* PdF4 (space group Fdd2): r²SCAN+rVV10 net magnetic moment 0.00 μB per formula unit
* A15 IrCr$_3$: rVV10 (remark: in its own antiferromagnetic order) net magnetic moment 0.00 μB per formula unit
* Mg3Au6Zn (space group P21/m): r²SCAN net magnetic moment 0.00 μB per formula unit
* indium thioiodide (space group No. 61): HSE net magnetic moment 0.00 μB per formula unit
* GaCrCo$_2$ (space group No. 225): r²SCAN net magnetic moment 3.10 μB per formula unit
* SrBiSe2F (space group P4/nmm): r²SCAN+rVV10 net magnetic moment 0.00 μB per formula unit
* strontium tellurate (space group No. 88): r²SCAN net magnetic moment 0.00 μB per formula unit
* Nb$_5$RbO$_{13}$ (space group No. 71): r²SCAN net magnetic moment 0.00 μB per formula unit
* In$_3$Lu (space group No. 221): GGA-PBE net magnetic moment 0.00 μB per formula unit
* BiLiCl$_4$ (space group No. 13): r²SCAN+rVV10 net magnetic moment 0.00 μB per formula unit
* CuHfGeAs (space group No. 129): r²SCAN+rVV10 net magnetic moment 0.00 μB per formula unit
* CaV2N2 (space group R-3m): r²SCAN net magnetic moment 0.00 μB per formula unit
* Zn$_7$WSm$_{16}$Sb$_{32}$ (space group No. 121): r²SCAN+rVV10 (remark: 4f moments left out) net magnetic moment 3.00 μB per formula unit
* ScCuSe$_2$ (space group No. 156): GGA-PBE net magnetic moment 0.00 μB per formula unit
* NiCoFe$_2$Ge$_8$ (space group No. 71): DFT-LDA (remark: another spin order may be lower) net magnetic moment 1.2 μB per formula unit
* Co$_2$Y$_3$B$_2$N$_3$ (space group No. 139): r²SCAN net magnetic moment 0.00 μB per formula unit